Computed values

According to r2SCAN + spin-orbit coupling, holes in AlAsCdSe [R3m] has a thermopower at 300 K for a doping level of 1e+18 cm⁻³ of 413 uV/K, a thermopower at 300 K for a doping level of 1e+19 cm⁻³ of 233 uV/K, a thermopower at 300 K for a doping level of 1e+20 cm⁻³ of 119 uV/K and a thermopower at 300 K for a doping level of 1e+21 cm⁻³ of 46 uV/K.

According to LAK, AlBSb2 [I-42d] (remark: doubtful: it includes the strain energy of another functional's geometry) has a ΔE_mix vs. P42/mnm AlSb and P42/mnm BSb of 190.9 meV/atom.